{"formula": "PuIn3", "sg": "Pm-3m", "xc": "r²SCAN", "Pu 6d partial density of states at the Fermi level per eV per Pu atom": 0.45, "Pu 5f partial density of states at the Fermi level per eV per Pu atom": 1.58, "In 5s partial density of states at the Fermi level per eV per In atom": 0.029, "In 5p partial density of states at the Fermi level per eV per In atom": 0.21}